First-principles data

Compound; Space group; Functional; Remark; Magnetic moment per formula unit [μB]
H4 N1 O4 Re1; I41/a, tetragonal; PBE; -; 0.00
B2 Gd3 Ni7; P63/mmc, hexagonal; r2SCAN; the magnetic order is undecided; 7.18
Mn2 Sb2 Sr1; P-3m1, trigonal; HSE06; "not the ground state; doubtful: it relaxed to a cell whose proportions differ from the given one's by over 8%"; 9.99
Ba2InN; P21/m; r2SCAN+rVV10; -; 0.00
MnCoSi; Pnma; LDA; -; 3.01
RbFe2TaS4; Cm; r2SCAN+rVV10; -; 0.00
Ca1 O12 Pb4 Ru2 Sr1; P-1, triclinic; HSE06; another spin order may be lower; 4.0
Cl1 Mg1 Mn1 P1; R3m, rhombohedral; PBE; not the ground state; 4.32